[vdW-DF-C09] Ti5CrMn6 (Immm), at 5 GPa: density of states within about 0.4 eV of the Fermi energy = 0.902 states/eV per atom
[PBEsol] Au4Cu4Ge (I4/mmm): density of states within about 0.4 eV of the Fermi energy = 0.312 states/eV per atom